SevenNet-0 (machine-learned potential) predicts that a neutral missing tin atom (VSn) in anatase-type SnO2 (Sn-rich limit, 30-atom supercell) has an energy of formation of 11.04 eV.